Computed values

Y$_4$CoAg$_3$ intermetallic (P4/mmm) by r2SCAN → energy above the hull (EAH) 5 meV per atom, E$_{coh}$ 3.99 eV atom⁻¹, D(E$_F$) 0.66 per eV per atom, Sommerfeld constant without mass enhancement 12.48 mJ/(mol K²), volumetric mass density 6.73 g cm⁻³
Hf4MnFe3 (P4/mmm) by r2SCAN → energy above the hull (EAH) 80 meV per atom, E$_{coh}$ 5.43 eV atom⁻¹, D(E$_F$) 0.56 per eV per atom, Sommerfeld constant without mass enhancement 10.64 mJ/(mol K²), volumetric mass density 12.26 g cm⁻³, spin-orbit-corrected formation energy per atom -0.113 eV atom⁻¹
Y$_3$MnB$_7$ (yttrium manganese boride) (Cmcm) by r2SCAN → energy above the hull (EAH) 0.0 meV per atom, E$_{coh}$ 5.99 eV atom⁻¹, D(E$_F$) 0.20 per eV per atom, Sommerfeld constant without mass enhancement 5.3 mJ/(mol K²), volumetric mass density 5.23 g cm⁻³
EuCu$_2$ intermetallic (Imma) by r2SCAN → energy above the hull (EAH) 2 meV per atom, E$_{coh}$ 3.43 eV atom⁻¹, D(E$_F$) 0.52 per eV per atom, Sommerfeld constant without mass enhancement 3.69 mJ/(mol K²), volumetric mass density 8.10 g cm⁻³
Ba2RhCuGa6 (R-3m) by r2SCAN → energy above the hull (EAH) 66 meV per atom, E$_{coh}$ 3.52 eV atom⁻¹, D(E$_F$) 0.41 per eV per atom, Sommerfeld constant without mass enhancement 9.8 mJ/(mol K²), volumetric mass density 6.49 g cm⁻³
Y$_3$Fe$_2$Si$_4$ (yttrium iron silicide) (C2/m) by r2SCAN → energy above the hull (EAH) 66 meV per atom, E$_{coh}$ 5.14 eV atom⁻¹, D(E$_F$) 0.38 per eV per atom, Sommerfeld constant without mass enhancement 8.01 mJ/(mol K²), volumetric mass density 4.96 g cm⁻³
Y$_6$Al$_2$O (yttrium aluminum oxide) (Fm$\bar{3}$m) by r2SCAN → energy above the hull (EAH) 77 meV per atom, E$_{coh}$ 4.72 eV atom⁻¹, D(E$_F$) 0.67 per eV per atom, Sommerfeld constant without mass enhancement 14.13 mJ/(mol K²), volumetric mass density 4.57 g cm⁻³
Pr$_6$Fe$_{13}$Pb intermetallic (I4/mcm) by r2SCAN → energy above the hull (EAH) 26 meV per atom, D(E$_F$) 0.71 per eV per atom, Sommerfeld constant without mass enhancement 33.6 mJ/(mol K²), volumetric mass density 7.41 g cm⁻³, M$_{tot}$ (excl. 4f) 0.00 μB per formula unit
Sr$_8$Ag$_2$Zn intermetallic (C2/m) by r2SCAN → energy above the hull (EAH) 64 meV per atom, E$_{coh}$ 2.04 eV atom⁻¹, D(E$_F$) 0.74 per eV per atom, Sommerfeld constant without mass enhancement 19.2 mJ/(mol K²), volumetric mass density 3.67 g cm⁻³
BaHg$_2$ intermetallic (P6/mmm) by r2SCAN → energy above the hull (EAH) 0.0 meV per atom, E$_{coh}$ 1.57 eV atom⁻¹, D(E$_F$) 0.83 per eV per atom, Sommerfeld constant without mass enhancement 5.85 mJ/(mol K²), volumetric mass density 9.24 g cm⁻³, spin-orbit-corrected formation energy per atom -0.638 eV atom⁻¹
Sc$_2$Ni$_9$Al intermetallic (P4/mmm) by r2SCAN → energy above the hull (EAH) 25 meV per atom, E$_{coh}$ 4.84 eV atom⁻¹, D(E$_F$) 0.67 per eV per atom, Sommerfeld constant without mass enhancement 18.8 mJ/(mol K²), volumetric mass density 7.50 g cm⁻³
Y2Mg3In (Fmmm) by r2SCAN → energy above the hull (EAH) 52 meV per atom, E$_{coh}$ 2.89 eV atom⁻¹, D(E$_F$) 0.68 per eV per atom, Sommerfeld constant without mass enhancement 9.66 mJ/(mol K²), volumetric mass density 3.91 g cm⁻³